Calculated properties

zirconium molybdenum silicide Zr2MoSi2 (P4/mbm, no. 127); TPSS; mean density of states in a window of roughly ±0.2 eV centred on E_F 0.363 states/eV per atom
Si4GeSn3 (R3, no. 146); LAK (remark: doubtful: it includes the strain energy of another functional's geometry); heat of formation 0.45 eV/atom
Ba4Pt3Zn (Pmm2); r2SCAN; mean imaginary dielectric constant ε₂ due to interband transitions at wavelengths of 800 to 2500 nm 15
ZrTi3Se12 (Cm), -0.5% uniaxial strain along [100]; GFN1-xTB (tight binding); mean density of states in a window of roughly ±0.4 eV centred on E_F 0.635 states/eV per atom
UVO5 (Pbcm); r²SCAN+U; constant-volume specific heat capacity at 298 K 0.365 J/(g K)
La2I5 (P21/m); HSE06; calculated E_g 0.71 eV
MgAuAg (I4mm); PBEsol; mean density of states in a window of roughly ±0.2 eV centred on E_F 0.298 states/eV per atom; avg. Fermi velocity v_F 11.64 10⁵ m/s
Zr-Fe-Pd compound Zr2FePd9 (P4/mmm, no. 123), Ta atom occupying a Zr lattice site (Ta_Zr), 1 in 4; OFR2 (remark: doubtful: it includes the strain energy of another functional's geometry); ΔE_sub 1.29 eV